{"compound": "Co₄V₂SiGe₃", "space_group": "Amm2", "method": "DFT-PBEsol", "remark": "doubtful: the cells may be in different spin or electronic states, so their differences needn't come from the stated change", "total spin moment [μB per formula unit]": 0.17}
{"compound": "MnBr2", "space_group": "P63mc", "method": "DFT-HSE06", "remark": "another spin order may be lower", "magnetic moment per formula unit [μB]": 5.00}
{"compound": "Lu₂CuFeO₅", "space_group": "Pmn2₁", "method": "DFT-r2SCAN", "total magnetic moment [μB/formula unit]": 0.00}
{"compound": "YSiO", "space_group": "P4/nmm", "method": "DFT-PBEsol", "net magnetic moment [μB per formula unit]": 0.00}